DFT results

CaNiGeSi in Cmcm by r2SCAN meta-GGA → energy above the hull (EAH) 0.0 meV atom⁻¹, cohesive energy E<sub>c</sub> 4.45 eV/atom, density of states at the Fermi level 0.38 per eV per atom, bare electronic specific heat coefficient γ 3.56 mJ/(mol K²), ρ<sub>calc</sub> 4.80 g/cm³
orthorhombic Fr<sub>2</sub>Rh<sub>3</sub>O<sub>4</sub> in Fmmm by r2SCAN meta-GGA → energy above the hull (EAH) 0.0 meV atom⁻¹, density of states at the Fermi level 0.25 per eV per atom, bare electronic specific heat coefficient γ 5.31 mJ/(mol K²), ρ<sub>calc</sub> 6.83 g/cm³, spin-orbit-corrected formation energy per atom -1.008 eV/atom